Computed values

According to r2SCAN, tetragonal Ti5Mn2N2 (I4/mmm) has a density of 5.76 g/cm³, a cohesive energy of 5.37 eV/atom and a states at Fermi level of 0.49 per eV per atom.